Computed values

* Ba$_3$MgRh$_2$O$_9$ in P6$_3$/mmc: HSE06 calculated band gap 1.23 eV